First-principles data

r2SCAN meta-GGA run on CaN [C2/m, no. 12], evaluated at temperature T = 600 K finished: lattice thermal conductivity κL in the a direction = 2.1 W/mK, κph ∥ b = 4.4 W/mK, c-axis lattice thermal conductivity = 3.3 W/mK
r2SCAN meta-GGA run on ZrO₂ [Pnma, no. 62], evaluated at temperature T = 600 K finished: κL = 6.0 W/mK, kL (no isotope scattering) = 6.0 W/mK, κL at 100 nm grain size = 4.6 W/mK, phonon thermal diffusivity Dph = 1.9 mm²/s, CV/V = 3.23 MJ/(m³ K), anharmonic linewidth/frequency (heat-capacity-weighted, %) = 4.0
r2SCAN meta-GGA run on Mg₃₀CdZnO₃₂ [P4/mmm, no. 123], evaluated at temperature T = 300 K finished: lattice thermal conductivity κL in the a direction = 22 W/mK, κph ∥ b = 22 W/mK, c-axis lattice thermal conductivity = 20 W/mK
r2SCAN meta-GGA run on Sr2SnS3F2 [Pnma], at 600 K finished: lattice thermal conductivity κL in the a direction = 1.4 W/mK, κph ∥ b = 0.96 W/mK, c-axis lattice thermal conductivity = 1.0 W/mK
r2SCAN+rVV10 run on YbBr₂ [Pbca, no. 61], evaluated at temperature T = 300 K finished: lattice thermal conductivity κL in the a direction = 1.1 W/mK, κph ∥ b = 0.68 W/mK, c-axis lattice thermal conductivity = 1.0 W/mK
r2SCAN meta-GGA run on Tm₂Sn₂O₇ [Fd-3m, no. 227], evaluated at temperature T = 300 K finished: κL = 2.6 W/mK, kL (no isotope scattering) = 2.6 W/mK, κL at 100 nm grain size = 2.0 W/mK, phonon thermal diffusivity Dph = 1.0 mm²/s, CV/V = 2.59 MJ/(m³ K), anharmonic linewidth/frequency (heat-capacity-weighted, %) = 5.1
r2SCAN+rVV10 run on Rb2MnS2 [Ibam], at 300 K finished: κL = 1.4 W/mK, kL (no isotope scattering) = 1.5 W/mK, κL at 100 nm grain size = 1.1 W/mK, phonon thermal diffusivity Dph = 1.1 mm²/s, CV/V = 1.37 MJ/(m³ K), anharmonic linewidth/frequency (heat-capacity-weighted, %) = 3.3
r2SCAN meta-GGA run on Ga₇BN₈ [Cm, no. 8], evaluated at temperature T = 600 K finished: κL = 19 W/mK, kL (no isotope scattering) = 19 W/mK, κL at 100 nm grain size = 11 W/mK, phonon thermal diffusivity Dph = 5.5 mm²/s, CV/V = 3.49 MJ/(m³ K), anharmonic linewidth/frequency (heat-capacity-weighted, %) = 1.4
r2SCAN meta-GGA run on Ca₂ScTaO₆ [P2₁/c, no. 14], evaluated at temperature T = 300 K finished: lattice thermal conductivity κL in the a direction = 5.1 W/mK, κph ∥ b = 4.6 W/mK, c-axis lattice thermal conductivity = 5.2 W/mK
r2SCAN+rVV10 run on V₃WSe₈ [Cm, no. 8], evaluated at temperature T = 300 K finished: lattice thermal conductivity κL in the a direction = 2.1 W/mK, κph ∥ b = 31 W/mK, c-axis lattice thermal conductivity = 17 W/mK
r2SCAN meta-GGA run on Y₃AgSiS₇ [P6₃, no. 173], evaluated at temperature T = 300 K finished: lattice thermal conductivity κL in the a direction = 1.2 W/mK, κph ∥ b = 1.2 W/mK, c-axis lattice thermal conductivity = 2.7 W/mK
r2SCAN meta-GGA run on BaNb₂O₆ [Pbam, no. 55], evaluated at temperature T = 300 K finished: κL = 3.6 W/mK, kL (no isotope scattering) = 3.6 W/mK, κL at 100 nm grain size = 3.2 W/mK, phonon thermal diffusivity Dph = 1.6 mm²/s, CV/V = 2.32 MJ/(m³ K), anharmonic linewidth/frequency (heat-capacity-weighted, %) = 3.9
r2SCAN+rVV10 run on NbCl₄ [C2/m, no. 12], evaluated at temperature T = 300 K finished: κL = 2.7 W/mK, kL (no isotope scattering) = 2.8 W/mK, κL at 100 nm grain size = 2.2 W/mK, phonon thermal diffusivity Dph = 1.7 mm²/s, CV/V = 1.56 MJ/(m³ K), anharmonic linewidth/frequency (heat-capacity-weighted, %) = 2.4
r2SCAN meta-GGA run on wolframite-type ScTaO₄, evaluated at temperature T = 300 K finished: lattice thermal conductivity κL in the a direction = 9.7 W/mK, κph ∥ b = 6.8 W/mK, c-axis lattice thermal conductivity = 12 W/mK
r2SCAN meta-GGA run on CuGaSeS [Cc, no. 9], evaluated at temperature T = 300 K finished: κL = 7.4 W/mK, kL (no isotope scattering) = 7.5 W/mK, κL at 100 nm grain size = 3.1 W/mK, phonon thermal diffusivity Dph = 3.9 mm²/s, CV/V = 1.90 MJ/(m³ K), anharmonic linewidth/frequency (heat-capacity-weighted, %) = 2.1
r2SCAN meta-GGA run on Au₇P₁₀I [P-31m, no. 162], evaluated at temperature T = 300 K finished: κL = 3.2 W/mK, kL (no isotope scattering) = 3.2 W/mK, κL at 100 nm grain size = 2.3 W/mK, phonon thermal diffusivity Dph = 1.8 mm²/s, CV/V = 1.74 MJ/(m³ K), anharmonic linewidth/frequency (heat-capacity-weighted, %) = 1.5